DFT-PBEsol gives CaZn2 (space group P6/mmm, No. 191) (wavelength: 633, thickness: 10) a chroma C* of 1, a solar absorptivity of a planar surface of 24 %, a T_vis (daylight, 10 nm thick film) of 47 % and a reflectivity difference ΔR between polarisations at λ = 633 nm of 46 points.
DFT-PBEsol predicts that WRePt (space group P-6m2, No. 187) (wavelength: 633, thickness: 10) has a chroma C* of 1, a solar absorptivity of a planar surface of 34 %, a T_vis (daylight, 10 nm thick film) of 14 %, an energy width of the hyperbolic regime of 0.00 eV, a reflectivity difference ΔR between polarisations at λ = 633 nm of 6 points and an average 400–700 nm optical absorption per particle volume for a small spherical nanoparticle in water of 9.6 μm² per μm³.
DFT-PBEsol gives SrMg3Tl (space group P4/nmm) (wavelength: 300, thickness: 10) a chroma C* of 4, a solar absorptivity of a planar surface of 28 %, a T_vis (10 nm film) of 18 % and an energy width of the hyperbolic regime of 0.00 eV.
DFT (r2SCAN) gives Y5In3 (space group P63/mcm, No. 193) (wavelength: 633, thickness: 10) a chroma C* of 13, a solar absorptivity of a planar surface of 48 %, a T_vis (daylight, 10 nm thick film) of 37 %, an energy width of the hyperbolic regime of 0.00 eV and a reflectivity difference ΔR between polarisations at λ = 633 nm of 8 points.
DFT-PBEsol predicts that Pt2AlSn2 (space group P-4m2, No. 115) (wavelength: 633, thickness: 10) has a chroma C* of 16, a solar absorptivity of a planar surface of 28 %, a T_vis (daylight, 10 nm thick film) of 41 %, an energy width of the hyperbolic regime of 0.00 eV and a reflectivity difference ΔR between polarisations at λ = 633 nm of 10 points.
DFT-PBE predicts that Zr3Al2C4 (space group R-3m, No. 166) (wavelength: 633, thickness: 10) has a chroma C* of 11, a solar absorptivity of a planar surface of 54 %, a T_vis (10 nm film) of 52 % and an energy width of the hyperbolic regime of 0.53 eV.
DFT-PBEsol predicts that titanium(II) selenide (space group P63/mmc, No. 194) (wavelength: 633, thickness: 200) has a chroma C* of 3, a solar absorptivity of a planar surface of 43 %, a T_vis (daylight, 200 nm thick film) of 0.0 %, an energy width of the hyperbolic regime of 0.00 eV and a reflectivity difference ΔR between polarisations at λ = 633 nm of 5 points.
DFT (r2SCAN) gives Ti2Pd3Pt3 (space group P63/mmc) (wavelength: 633, thickness: 10) a chroma C* of 2, a solar absorptivity of a planar surface of 37 %, a T_vis (daylight, 10 nm thick film) of 8 %, an energy width of the hyperbolic regime of 0.00 eV and a reflectivity difference ΔR between polarisations at λ = 633 nm of 5 points.